DFT results

Crystal & System & Functional & Remark & DFT-RPBE N₂ dissociation barrier relative to the adsorbed molecule [eV] & RPBE activation energy for N₂ dissociation from the gas phase [eV] & Final-state energy E_FS for N₂ dissociation (adjacent fragments, RPBE) [eV] & RPBE transition-state energy for N₂ dissociation [eV] \\
\hline
B19 WIr & (001) facet & RPBE & on (001), next to Ir and W & 1.43 & 1.34 & 0.73 & 1.339 \\